With r2SCAN+rVV10, we obtain for SrGeSe3 (C2/m) an absolute value of eQV_zz/h at the germanium nucleus of 29.9 MHz and a frequency of the uppermost Ge NQR line of 4.62 MHz.
Calculations on MgAl2Se4 (R-3m) (scheme: MBD-FI, parts: layers) with HSE06+TS (on r2SCAN+rVV10's structures) yield a HSE06+TS exfoliation energy of 19.8 meV Å⁻².
With HISS+SOC, we obtain for a 2D slab of ZrTeS4 (P2/m) (1 layer) a valence band maximum below the vacuum level of 6.51 eV.
Calculations on PSI (P212121) with r2SCAN+rVV10 shifted to the HSE06 gap yield a photon energy hν at the 1 per micron onset of direct absorption of 2.93 eV, a theoretical onset energy in excess of the band gap Eg of 0.01 eV, a photon energy hν at the 10 per micron onset of direct absorption of 3.19 eV, an α at 589 nm (direct transitions only) of 0.00 per μm and a theoretical maximum power conversion efficiency of a 0.5 μm thick solar cell from direct absorption of 5.3 %.